DFT results

According to optB86b-vdW, orthorhombic NbTe5 in Cmcm has a conventional cell volume of 743.8 Å³, a number of formula units Z of 4 and a volume per atom of 30.99 Å³.

According to MACE-MPA-0 (machine-learned potential), Al2Ir in P4/mmm has a unit cell volume (Z = 1) of 51.04 Å³ and a volume per atom of 17.01 Å³.